With r²SCAN+rVV10, we obtain for beta-antimony tribromide a unit cell volume (Z = 4) of 531.8 Å³. With PBE+U, we obtain for SrCa4Fe2O8 (I4/mmm) a unit cell volume (Z = 2) of 395.7 Å³. With EAM (force field), we obtain for fluorite-type copper dialuminide (Fm-3m) a unit cell volume (Z = 4) of 204.2 Å³. Calculations on CrB-type VB (Cmcm) with PET-OMAD-S (machine-learned potential) yield a volume of the unit cell of 70.89 Å³, a number of formula units Z of 4 and a volume per atom of 8.861 Å³.